Computed values

DFT (PBE) gives LaPd5 (P6/mmm) a cell volume V of 113.0 Å³ and a number of formula units Z of 1.
DFT (r2SCAN) gives ReRu4B5 (Amm2) a cell volume V of 203.6 Å³ and a number of formula units Z of 2.
DFT (PBEsol) gives GdPd2SiGe (Cmcm) a cell volume V (20 atoms) of 347.5 Å³.
BLYP predicts that BaGa2Si2O8 (C2/c) has a cell volume V of 1627 Å³ and a number of atoms in the cell of 104.